When Li2CrO2F [P-3m1] is calculated with r²SCAN+U, the volume of the conventional unit cell (Z = 2) is 102.4 Å³ and the volume per atom is 8.530 Å³.

We ran DFT (r2SCAN) on BBi3O6 [Pnma, no. 62] and found that its volume of the conventional unit cell (Z = 4) is 593.2 Å³ and its volume per atom is 14.83 Å³.

We ran MACE-MPA-0 (machine-learned potential) on Cr2Ga4Sc [I4/mmm, no. 139] and found that its volume of the conventional unit cell (14 atoms) is 208.3 Å³.

When Ag2InO4 [I41/a, no. 88] is calculated with hybrid DFT (HSE06), the volume of the conventional unit cell (28 atoms) is 336.5 Å³.